Calculated properties

Cu5Ge in P2/m | DFT-r2SCAN | unit cell volume 72.24 Å³ | number of formula units Z 1
MgBe4SSe4 in R3m | DFT-PBEsol | unit cell volume (hexagonal axes, Z = 3) 539.1 Å³
NaLuI4 in P2/c | DFT-HSE06 | unit cell volume (Z = 2) 517.3 Å³ | volume per atom 43.11 Å³
Ag2SnSe3 in Cmc21 | MACE-MPA-0 (machine-learned potential) | unit cell volume (Z = 4) 690.1 Å³
Cd4PbS3Se2 in Imm2 | DFT-PBEsol | unit cell volume (Z = 2) 557.5 Å³ | volume per atom 27.88 Å³
AgAu6Al5 in P3m1 | DFT-PBEsol | unit cell volume (Z = 1) 199.2 Å³ | volume per atom 16.60 Å³
TiSnS4 in P-3m1 | PBE+D3(BJ) | unit cell volume (6 atoms) 122.6 Å³ | volume per atom 20.43 Å³
Ni2O(OH)3 in C2/m | DFT-r2SCAN | unit cell volume 283.0 Å³ | number of formula units Z 4
ZrSi3C2Ge2 in P3m1 | DFT-PBE | unit cell volume 121.1 Å³ | number of atoms in the cell 8
wurtzite indium phosphide | GFN1-xTB (tight binding) | unit cell volume 106.8 Å³ | number of atoms in the cell 4
Mg2Ir3Al in P63/mmc | DFT-r2SCAN | unit cell volume 190.8 Å³ | number of formula units Z 2
Y3TiO in Pm-3m | DFT-PBEsol | unit cell volume (5 atoms) 104.4 Å³
GaAl3N4 in P-4m2 | PBEsol+D3 | unit cell volume 85.94 Å³ | number of formula units Z 1 | volume per atom 10.74 Å³
BiO(IO3) in Pca21 | DFT-r2SCAN | unit cell volume (Z = 4) 361.0 Å³
Ca2ZnSn in P4/mmm | DFT-r2SCAN | unit cell volume 105.8 Å³ | number of formula units Z 1
ordered Mg0.4Cd0.4Zn0.2Te in R3m | MACE-MPA-0 (machine-learned potential) | unit cell volume (hexagonal axes) 814.5 Å³ | number of atoms in the cell 30
In2TeSe in R3m | PBE+D4 | unit cell volume (hexagonal axes) 385.5 Å³ | number of formula units Z 3 | volume per atom 32.12 Å³
CrN in I4/mmm | DFT-PBE | unit cell volume 35.38 Å³ | number of atoms in the cell 4
Fe4GeSi3 in R3 | DFT (LDA) | unit cell volume (hexagonal axes) 259.8 Å³ | number of formula units Z 3 | volume per atom 10.82 Å³
CuAg4In3 in P-6m2 | DFT-HSE06 | unit cell volume 161.8 Å³ | number of atoms in the cell 8 | volume per atom 20.22 Å³
cobalt monoboride in P63/mmc | revTPSS | unit cell volume (4 atoms) 31.82 Å³
Zr14O3N13 in Pm | DFT-r2SCAN | unit cell volume 374.4 Å³ | number of atoms in the cell 30
potassium tetrafluoroaurate in Cc | DFT-r2SCAN | unit cell volume 1480 Å³ | number of atoms in the cell 72
mercurous nitrate in R3m | DFT-PBEsol | unit cell volume (hexagonal axes) 205.7 Å³ | number of atoms in the cell 15
Y2Sc2InN5 in I4/mmm | SevenNet-0 (machine-learned potential) | unit cell volume (Z = 2) 264.8 Å³
NaSe in P-1 | DFT-HSE06 | unit cell volume (4 atoms) 114.3 Å³
yttrium oxytelluride in P-3m1 | DFT-r2SCAN | unit cell volume 95.05 Å³ | number of formula units Z 1
Pd2AgSn in P4/mmm | DFT-r2SCAN | unit cell volume 67.76 Å³ | number of atoms in the cell 4
Ta2Nb2CN3 in P3m1 | DFT-PBE | unit cell volume 86.79 Å³ | number of formula units Z 1 | volume per atom 10.85 Å³
Mg2NiGa in P63/mmc | DFT-r2SCAN | unit cell volume (Z = 2) 131.5 Å³ | volume per atom 16.44 Å³
HfOSe in P4/nmm | DFT-r2SCAN | unit cell volume (Z = 2) 105.1 Å³ | volume per atom 17.52 Å³
Al5N2AsSb2 in Cm | DFT-PBEsol | unit cell volume (20 atoms) 368.0 Å³ | volume per atom 18.40 Å³